Calculated properties

| formula | symmetry | theory | one-dimensional rms displacement of V atoms at 298 K [Å] | one-dimensional rms displacement of O atoms at 298 K [Å] |
|---|---|---|---|---|
| VO2 | P4/ncc | r²SCAN+U | 0.063 | 0.083 |